Simulation summary

- Nb4MnSi in P4/mcc: DFT-r2SCAN logarithmic volume derivative of the magnetic moment 2.30, bulk modulus under hydrostatic loading 179 GPa